Calculated properties

TiO<sub>2</sub> (titania) (Pbcn, orthorhombic) by r2SCAN -> B 206 GPa [measured: TiO2 (rutile, P42/mnm): bulk modulus 222 GPa (298 K)]
Ga<sub>2</sub>Sr<sub>4</sub>O<sub>7</sub> (P2<sub>1</sub>/c, monoclinic) by r2SCAN -> B 72.8 GPa
ZnAsF<sub>5</sub> (C2/c, monoclinic) by r2SCAN -> B 20.6 GPa
Ca2NF (Fd-3m) by r2SCAN -> B 76.3 GPa
ZrSeS (Pmn2<sub>1</sub>, orthorhombic) by r2SCAN+rVV10 -> B 27.3 GPa
Al<sub>2</sub>ZnY<sub>8</sub> (C2/m, monoclinic) by r2SCAN -> B 46.1 GPa
AuNa<sub>2</sub>RbO<sub>2</sub> (Pnnm, orthorhombic) by r2SCAN -> B 32.4 GPa
Sn<sub>3</sub>La<sub>8</sub>Sb<sub>3</sub> (C2, monoclinic) by r2SCAN+rVV10 -> B 52.6 GPa
GeTeSe (P1, triclinic) by r2SCAN+rVV10 -> B 15.8 GPa
AgCu<sub>2</sub>La<sub>5</sub> (I4/mcm, tetragonal) by r2SCAN -> B 41.6 GPa
BaSrMgF6 (P-31c) by r2SCAN -> B 47.2 GPa
Ta<sub>7</sub>LuO<sub>19</sub> (P-6c2, hexagonal) by r2SCAN -> B 202 GPa
Sb<sub>3</sub>O<sub>4</sub>F (P2<sub>1</sub>/c, monoclinic) by r2SCAN -> B 22.8 GPa